triclinic K2Ca4Si8O21 (P-1) | r²SCAN | electric field gradient (EFG) Vzz at potassium nuclei: -2.26 ×10²¹ V/m² | potassium electric field gradient (EFG) asymmetry parameter: 0.44 | absolute value of the nuclear quadrupole coupling constant of potassium: 3.30 MHz | frequency of the uppermost K NQR line: 1.70 MHz
tetragonal Co4InSn6 (I-42m) | r²SCAN | electric field gradient (EFG) Vzz at cobalt nuclei: -2.33 ×10²¹ V/m² | cobalt electric field gradient (EFG) asymmetry parameter: 0.60 | absolute value of the nuclear quadrupole coupling constant of cobalt: 23.7 MHz | frequency of the uppermost Co NQR line: 4.88 MHz | electric field gradient (EFG) Vzz at indium nuclei: 3.04 ×10²¹ V/m² | indium electric field gradient (EFG) asymmetry parameter: 0.00
rhombohedral AlGeS (R-3m) | r²SCAN+rVV10 | electric field gradient (EFG) Vzz at aluminum nuclei: -2.72 ×10²¹ V/m² | aluminum electric field gradient (EFG) asymmetry parameter: 0.00 | absolute value of the nuclear quadrupole coupling constant of aluminum: 9.63 MHz | frequency of the uppermost Al NQR line: 2.89 MHz | electric field gradient (EFG) Vzz at germanium nuclei: -1.93 ×10²¹ V/m² | germanium electric field gradient (EFG) asymmetry parameter: 0.00
rhombohedral Ca2RhZn3 (R-3m) | r²SCAN | electric field gradient (EFG) Vzz at zinc nuclei: -5.16 ×10²¹ V/m² | zinc electric field gradient (EFG) asymmetry parameter: 0.03 | absolute value of the nuclear quadrupole coupling constant of zinc: 15.2 MHz | frequency of the uppermost Zn NQR line: 4.56 MHz
tetragonal SrRhPdGe2 (P4/nmm) | r²SCAN | electric field gradient (EFG) Vzz at palladium nuclei: -3.74 ×10²¹ V/m² | palladium electric field gradient (EFG) asymmetry parameter: 0.00 | absolute value of the nuclear quadrupole coupling constant of palladium: 59.7 MHz | frequency of the uppermost Pd NQR line: 17.9 MHz
Cu3Zn (I4/mmm) | r²SCAN | electric field gradient (EFG) Vzz at zinc nuclei: -0.20 ×10²¹ V/m² | zinc electric field gradient (EFG) asymmetry parameter: 0.00 | absolute value of the nuclear quadrupole coupling constant of zinc: 0.604 MHz | frequency of the uppermost Zn NQR line: 0.181 MHz
monoclinic Rh3Pd2Pt3 (C2/m) | r²SCAN | electric field gradient (EFG) Vzz at palladium nuclei: -0.90 ×10²¹ V/m² | palladium electric field gradient (EFG) asymmetry parameter: 0.17 | absolute value of the nuclear quadrupole coupling constant of palladium: 14.4 MHz | frequency of the uppermost Pd NQR line: 4.29 MHz
orthorhombic MnIr3 (Cmmm) | r²SCAN | electric field gradient (EFG) Vzz at manganese nuclei: 1.67 ×10²¹ V/m² | manganese electric field gradient (EFG) asymmetry parameter: 0.03 | absolute value of the nuclear quadrupole coupling constant of manganese: 13.3 MHz | frequency of the uppermost Mn NQR line: 4.00 MHz
MoCrAl (I4mm) | r²SCAN | electric field gradient (EFG) Vzz at molybdenum nuclei: 0.41 ×10²¹ V/m² | molybdenum electric field gradient (EFG) asymmetry parameter: 0.00 | absolute value of the nuclear quadrupole coupling constant of molybdenum: 0.218 MHz | frequency of the uppermost Mo NQR line: 0.066 MHz | electric field gradient (EFG) Vzz at chromium nuclei: -1.74 ×10²¹ V/m² | chromium electric field gradient (EFG) asymmetry parameter: 0.00
monoclinic SrGa7 (C2/m) | r²SCAN | electric field gradient (EFG) Vzz at strontium nuclei: -3.10 ×10²¹ V/m² | strontium electric field gradient (EFG) asymmetry parameter: 0.90 | absolute value of the nuclear quadrupole coupling constant of strontium: 22.9 MHz | frequency of the uppermost Sr NQR line: 3.55 MHz
trigonal CaNiIO6 (P312) | r²SCAN | electric field gradient (EFG) Vzz at calcium nuclei: -2.16 ×10²¹ V/m² | calcium electric field gradient (EFG) asymmetry parameter: 0.17 | absolute value of the nuclear quadrupole coupling constant of calcium: 2.13 MHz | frequency of the uppermost Ca NQR line: 0.454 MHz | electric field gradient (EFG) Vzz at nickel nuclei: -9.07 ×10²¹ V/m² | nickel electric field gradient (EFG) asymmetry parameter: 0.89
rhombohedral Li2PbMnF6 (R3) | r²SCAN+U | electric field gradient (EFG) Vzz at lead nuclei: 7.65 ×10²¹ V/m² | lead electric field gradient (EFG) asymmetry parameter: 0.00 | electric field gradient (EFG) Vzz at manganese nuclei: 1.30 ×10²¹ V/m² | manganese electric field gradient (EFG) asymmetry parameter: 0.00 | absolute value of the nuclear quadrupole coupling constant of manganese: 10.4 MHz | frequency of the uppermost Mn NQR line: 3.12 MHz
orthorhombic Ag4SeF2 (Fdd2) | r²SCAN | electric field gradient (EFG) Vzz at selenium nuclei: -14.9 ×10²¹ V/m² | selenium electric field gradient (EFG) asymmetry parameter: 0.89 | electric field gradient (EFG) Vzz at fluorine nuclei: -0.87 ×10²¹ V/m² | fluorine electric field gradient (EFG) asymmetry parameter: 0.84
triclinic ThSe4Br6 (P-1) | r²SCAN+rVV10 | electric field gradient (EFG) Vzz at thorium nuclei: -13.0 ×10²¹ V/m² | thorium electric field gradient (EFG) asymmetry parameter: 0.54 | absolute value of the nuclear quadrupole coupling constant of thorium: 977 MHz | frequency of the uppermost Th NQR line: 279 MHz
orthorhombic Ca5Si2Te2 (Cmce) | r²SCAN+rVV10 | electric field gradient (EFG) Vzz at silicon nuclei: 4.49 ×10²¹ V/m² | silicon electric field gradient (EFG) asymmetry parameter: 0.03 | electric field gradient (EFG) Vzz at tellurium nuclei: 5.23 ×10²¹ V/m² | tellurium electric field gradient (EFG) asymmetry parameter: 0.84
tetragonal NdCuGa3 (I4mm) | r²SCAN | electric field gradient (EFG) Vzz at copper nuclei: -0.48 ×10²¹ V/m² | copper electric field gradient (EFG) asymmetry parameter: 0.00 | absolute value of the nuclear quadrupole coupling constant of copper: 2.56 MHz | frequency of the uppermost Cu NQR line: 1.28 MHz
monoclinic La6Ag2ON (P21/c) | r²SCAN+rVV10 | electric field gradient (EFG) Vzz at silver nuclei: 1.35 ×10²¹ V/m² | silver electric field gradient (EFG) asymmetry parameter: 0.57 | electric field gradient (EFG) Vzz at oxygen nuclei: -0.63 ×10²¹ V/m² | oxygen electric field gradient (EFG) asymmetry parameter: 0.97 | absolute value of the nuclear quadrupole coupling constant of oxygen: 0.392 MHz | frequency of the uppermost O NQR line: 0.104 MHz
rhombohedral Ba2PtGe (R3m) | r²SCAN+rVV10 | electric field gradient (EFG) Vzz at germanium nuclei: -3.87 ×10²¹ V/m² | germanium electric field gradient (EFG) asymmetry parameter: 0.00 | absolute value of the nuclear quadrupole coupling constant of germanium: 18.4 MHz | frequency of the uppermost Ge NQR line: 3.06 MHz
cubic ScVFe4 (F-43m) | r²SCAN | electric field gradient (EFG) Vzz at scandium nuclei: 0.00 ×10²¹ V/m² | electric field gradient (EFG) Vzz at vanadium nuclei: 0.00 ×10²¹ V/m² | electric field gradient (EFG) Vzz at iron nuclei: -7.96 ×10²¹ V/m² | iron electric field gradient (EFG) asymmetry parameter: 0.00
RuAs (Pnma) | r²SCAN | electric field gradient (EFG) Vzz at ruthenium nuclei: 6.59 ×10²¹ V/m² | ruthenium electric field gradient (EFG) asymmetry parameter: 0.69 | absolute value of the nuclear quadrupole coupling constant of ruthenium: 73.3 MHz | frequency of the uppermost Ru NQR line: 20.4 MHz | electric field gradient (EFG) Vzz at arsenic nuclei: -11.0 ×10²¹ V/m² | arsenic electric field gradient (EFG) asymmetry parameter: 0.34
orthorhombic V12NiGe3 (Pmmm) | r²SCAN | electric field gradient (EFG) Vzz at nickel nuclei: 0.29 ×10²¹ V/m² | nickel electric field gradient (EFG) asymmetry parameter: 0.83 | absolute value of the nuclear quadrupole coupling constant of nickel: 1.15 MHz | frequency of the uppermost Ni NQR line: 0.636 MHz
tetragonal FeCoRh2 (P4/mmm) | r²SCAN | electric field gradient (EFG) Vzz at iron nuclei: -1.93 ×10²¹ V/m² | iron electric field gradient (EFG) asymmetry parameter: 0.00 | electric field gradient (EFG) Vzz at cobalt nuclei: -0.26 ×10²¹ V/m² | cobalt electric field gradient (EFG) asymmetry parameter: 0.00 | absolute value of the nuclear quadrupole coupling constant of cobalt: 2.69 MHz | frequency of the uppermost Co NQR line: 0.575 MHz
tetragonal Ca2Ni4Ge3Sb (P-4m2) | r²SCAN | electric field gradient (EFG) Vzz at calcium nuclei: 0.78 ×10²¹ V/m² | calcium electric field gradient (EFG) asymmetry parameter: 0.34 | absolute value of the nuclear quadrupole coupling constant of calcium: 0.773 MHz | frequency of the uppermost Ca NQR line: 0.164 MHz | electric field gradient (EFG) Vzz at antimony nuclei: -20.0 ×10²¹ V/m² | antimony electric field gradient (EFG) asymmetry parameter: 0.00
monoclinic NaSrI2Br (P21/m) | r²SCAN+rVV10 | electric field gradient (EFG) Vzz at sodium nuclei: 0.137 ×10²¹ V/m² | sodium electric field gradient (EFG) asymmetry parameter: 0.22 | absolute value of the nuclear quadrupole coupling constant of sodium: 0.345 MHz | frequency of the uppermost Na NQR line: 0.174 MHz | electric field gradient (EFG) Vzz at strontium nuclei: 2.17 ×10²¹ V/m² | strontium electric field gradient (EFG) asymmetry parameter: 0.43
hexagonal CuNb3Se6 (P63/mcm) | r²SCAN | electric field gradient (EFG) Vzz at copper nuclei: 0.54 ×10²¹ V/m² | copper electric field gradient (EFG) asymmetry parameter: 0.00 | absolute value of the nuclear quadrupole coupling constant of copper: 2.88 MHz | frequency of the uppermost Cu NQR line: 1.44 MHz | electric field gradient (EFG) Vzz at selenium nuclei: 7.09 ×10²¹ V/m² | selenium electric field gradient (EFG) asymmetry parameter: 0.81
cubic La3Al (Pm-3m) | r²SCAN | electric field gradient (EFG) Vzz at lanthanum nuclei: 16.5 ×10²¹ V/m² | lanthanum electric field gradient (EFG) asymmetry parameter: 0.00 | absolute value of the nuclear quadrupole coupling constant of lanthanum: 82.2 MHz | frequency of the uppermost La NQR line: 17.6 MHz | electric field gradient (EFG) Vzz at aluminum nuclei: 0.00 ×10²¹ V/m²
orthorhombic SrCa4Pd (Immm) | r²SCAN | electric field gradient (EFG) Vzz at strontium nuclei: 2.26 ×10²¹ V/m² | strontium electric field gradient (EFG) asymmetry parameter: 0.55 | absolute value of the nuclear quadrupole coupling constant of strontium: 16.7 MHz | frequency of the uppermost Sr NQR line: 2.71 MHz | electric field gradient (EFG) Vzz at palladium nuclei: 8.02 ×10²¹ V/m² | palladium electric field gradient (EFG) asymmetry parameter: 0.53
TiNiSi-type LaPtSn | r²SCAN | electric field gradient (EFG) Vzz at lanthanum nuclei: 4.42 ×10²¹ V/m² | lanthanum electric field gradient (EFG) asymmetry parameter: 0.17 | absolute value of the nuclear quadrupole coupling constant of lanthanum: 22.0 MHz | frequency of the uppermost La NQR line: 4.70 MHz | electric field gradient (EFG) Vzz at tin nuclei: 8.71 ×10²¹ V/m² | tin electric field gradient (EFG) asymmetry parameter: 0.23
monoclinic NiIr (C2/m) | r²SCAN | electric field gradient (EFG) Vzz at nickel nuclei: 1.74 ×10²¹ V/m² | nickel electric field gradient (EFG) asymmetry parameter: 0.34 | absolute value of the nuclear quadrupole coupling constant of nickel: 6.82 MHz | frequency of the uppermost Ni NQR line: 3.47 MHz
orthorhombic HfZrCo (Fddd) | r²SCAN | electric field gradient (EFG) Vzz at hafnium nuclei: -20.3 ×10²¹ V/m² | hafnium electric field gradient (EFG) asymmetry parameter: 0.98 | absolute value of the nuclear quadrupole coupling constant of hafnium: 1658 MHz | frequency of the uppermost Hf NQR line: 318 MHz | electric field gradient (EFG) Vzz at zirconium nuclei: -7.29 ×10²¹ V/m² | zirconium electric field gradient (EFG) asymmetry parameter: 0.74
orthorhombic BaAlSn2 (Cmcm) | r²SCAN | electric field gradient (EFG) Vzz at barium nuclei: 0.86 ×10²¹ V/m² | barium electric field gradient (EFG) asymmetry parameter: 0.97 | absolute value of the nuclear quadrupole coupling constant of barium: 4.90 MHz | frequency of the uppermost Ba NQR line: 2.81 MHz | electric field gradient (EFG) Vzz at aluminum nuclei: 0.66 ×10²¹ V/m² | aluminum electric field gradient (EFG) asymmetry parameter: 0.90
BaMg5Si3 (Cmcm) | r²SCAN | electric field gradient (EFG) Vzz at barium nuclei: 4.62 ×10²¹ V/m² | barium electric field gradient (EFG) asymmetry parameter: 0.70 | absolute value of the nuclear quadrupole coupling constant of barium: 26.3 MHz | frequency of the uppermost Ba NQR line: 14.2 MHz